| crystal | space group | method | phonon-limited resistivity at 300 K [μΩ cm] | experiment |
|---|---|---|---|---|
| Al1 Cu1 | P-6m2 | DFT (PBEsol) | 8 | Al1 Cu1 (body-centered orthorhombic): resistivity 11.4 μΩ cm |